DFT results

We ran DFT-PBEsol on intermetallic Co₂Pd₃Fe (#25) (-1.5% [001] uniaxial strain) and found that its magnetic moment per atom is 1.3 μB/atom.
We ran DFT-r2SCAN on intermetallic La₂Pt₄AgZn₃ (#115) and found that its silver 4d occupation number per atom is 9.8, its occupied Ag 4d band center relative to the Fermi level is -5.01 eV, its zinc 3d occupation number per atom is 10 and its occupied Zn 3d band center relative to the Fermi level is -7.36 eV.
When intermetallic Ca₂ZnIn (#123) is calculated with DFT-r2SCAN, the interband ε2 at 3 eV is 7.2 and the interband ε2 at 5 eV is 4.2.
When the strontium silver aluminum germanide Sr₂AgAl₄Ge₃ (#115) is calculated with DFT-r2SCAN, the volume-normalised absorption cross-section of a small spherical particle in water over 400–700 nm is 14 μm²/μm³ and the volume-normalised absorption cross-section of a small spherical particle in water over 700–1350 nm is 4.7 μm²/μm³.
We ran r2SCAN+U on manganese metasilicate clinopyroxene (at T = 600 K) and found that its median speed of heat-carrying phonons along the lowest-κ direction is 2.6 km s⁻¹ and its median lifetime of the phonons responsible for heat conduction along the hardest heat-flow direction is 4.2 ps.
We ran AK13 on Pt incorporated on the Li sublattice in NaLi₂AsO₄ (#31) (25% Pt doping) (remark: doubtful) and found that its total spin moment per cell is 0.200 Bohr magnetons and its largest local spin magnetic moment μ_spin is 0.152 Bohr magnetons.
We ran r2SCAN+rVV10 on SnSb2O7 (Pnma) and found that its magnetic moment per atom is 0.0 μB/atom.
We ran DFT-r2SCAN on intermetallic YNbNi₁₀ (#47) and found that its density of states at the Fermi level is 0.78 per eV per atom.
We ran DFT-r2SCAN on intermetallic Sr₂Ag₃In₄Sn (#115) and found that its spectral width of the hyperbolic regime is 0.00 eV and its interband ε2 averaged over 800–2500 nm is 32.
We ran r2SCAN+rVV10 with HSE06 band edges on the cubic CdTe(110)/cubic MgAl₂O₄(110) heterojunction and found that its VBM of CdTe relative to MgAl₂O₄ is 2.72 eV and its CBM of CdTe relative to MgAl₂O₄ is -3.26 eV.
When intermetallic FePd₅Pt₂ (#55) is calculated with DFT-r2SCAN, the iron 3d occupation number per atom is 6.3, the occupied Fe 3d band center relative to the Fermi level is -4.04 eV, the palladium 4d occupation number per atom is 9.3, the occupied Pd 4d band center relative to the Fermi level is -2.84 eV, the platinum 5d occupation number per atom is 9.0 and the occupied Pt 5d band center relative to the Fermi level is -3.09 eV.
When the strontium aluminum arsenide Sr₃Al₂As₄ (#15) is calculated with r2SCAN+SOC, the σ/τ (undoped, best-conducting axis, 900 K) is 0.00095 ×10¹⁸ per Ω m s, the second-largest principal value of intrinsic σ/τ at 900 K is 0.00047 ×10¹⁸ per Ω m s and the electrical conductivity divided by relaxation time (undoped, third-best conducting axis, 900 K) is 0.00030 ×10¹⁸ per Ω m s.